In₂NiLa₅ (space group Pbam) was studied in DFT-r2SCAN, where its interband ε2 (3 eV) equals 9.3 and its interband ε2 (5 eV) equals 5.2.

PdNi₁₄Co (space group Amm2) was studied in DFT-r2SCAN, where its site moments (Co) equals 2.06 μB and its site moments (Pd) equals 0.30 μB.

Ge₃C (space group P3m1) (-0.8% biaxial strain in the (10-10) plane) was studied in TASK, where its density of states within about 0.2 eV of the Fermi level equals 0.097 states/eV per atom.

Fe₃UB₂ (space group P6/mmm) was studied in DFT-r2SCAN, where its mean phonon frequency (U) equals 95 cm-1, its mean phonon frequency (Fe) equals 233 cm-1 and its mean phonon frequency (B) equals 512 cm-1.